compound, symmetry, method, cell volume [Å³], number of atoms in the cell
Cs₂TlPO₄, "Imm2, orthorhombic", DFT (r2SCAN), 342.8, 16